orthorhombic Sr₃In₂Sn₉ [Immm, no. 71]; r2SCAN; ρλ along the worst axis 29.8 ×10⁻¹⁶ Ω m²
Ta4MoFe [P4/mmm]; r2SCAN; ρλ along the worst axis 38.4 ×10⁻¹⁶ Ω m²
tetragonal Pt₁₂Ga₃Si [P4/mmm, no. 123]; r2SCAN; ρλ along the worst axis 17.9 ×10⁻¹⁶ Ω m²
tetragonal CuAu₆Sb [P4/mmm, no. 123]; r2SCAN; ρλ along the worst axis 12.8 ×10⁻¹⁶ Ω m²